First-principles data

[optB88-vdW] Ni₁₃Nd₃B₂ (space group P6/mmm) (remark: 4f moments left out): magnetic moment = 1.13 μB/formula unit
[GGA-PBEsol] FeCuBr₂I₂ (space group P1): magnetic moment per formula unit = 0.00 μB
[r2SCAN+D4] N3S4Br (space group Cmcm): net moment per formula unit = 0.00 μB
[SCAN] CeMoO4Cl (space group Pc): total magnetic moment = 1.00 μB/formula unit
[r²SCAN] GdFeO3-type TiYO₃: total magnetic moment per formula unit = 1.0 μB
[r²SCAN] GaMnCo₂ (space group Pm3̄m) (remark: another spin order may be lower): net magnetic moment per formula unit = 5.07 μB
[rev-vdW-DF2] CNOF₅ (space group Cm): magnetic moment per formula unit = 0.00 μB
[r2SCANh] barium monosilicide (space group P2₁2₁2₁): net moment per formula unit = 0.00 μB
[GGA-PBE] HfMo3N4 (space group P-3m1): total spin moment = 0.00 μB per formula unit
[r²SCAN] VMgLaO₅ (space group P2₁/c): total magnetic moment per formula unit = 0.00 μB
[LDA] VZrHf₂Te₈ (space group P3̄m1) (remark: another spin order may be lower): net moment per formula unit = 1.21 μB
[PBE+U] VCs₃Ge₂O₇ (space group C2/c): total magnetic moment = 0.00 μB/formula unit